DFT results

HfGd2O5 (space group Cmcm, #63) was studied in Boltzmann equation in the hybrid HSE06 (remark: without scattering by spins), where its maximum-to-minimum directional phonon thermal conductivity ratio at room temperature from HSE06 equals 1.65, its smallest principal value of the lattice thermal conductivity tensor at room temperature (HSE06) equals 7.15 W/mK and its average lattice thermal conductivity at room temperature from the Boltzmann transport equation (HSE06) equals 9.72 W/mK.